According to r²SCAN+rVV10 with HSE06 band edges, the 2D heterostructure W0.25Mo0.75S2/tin diselenide has an electron barrier from the lower sheet into the upper of 0.963 eV.

At the r²SCAN+rVV10 with HSE06 band edges level, GaS on MgPSe3 shows an electron barrier from the lower sheet into the upper of 0.033 eV.

At the r²SCAN+rVV10 with HSE06 band edges level, the 2D heterostructure gallium(II) sulfide/MgAl2Se4 shows an electron barrier from the lower sheet into the upper of -0.226 eV.

At the r²SCAN+rVV10 with HSE06 band edges level, the 2D heterostructure W0.5Mo0.5S2/hafnium diselenide shows an electron barrier from the lower sheet into the upper of 0.737 eV.

According to r²SCAN+rVV10 with HSE06 band edges, WTeS on TiNBr has an electron barrier from the lower sheet into the upper of 0.966 eV.

According to r²SCAN+rVV10 with HSE06 band edges, the 2D heterostructure lead(II) oxide/mercuric iodide has an electron barrier from the lower sheet into the upper of 1.90 eV.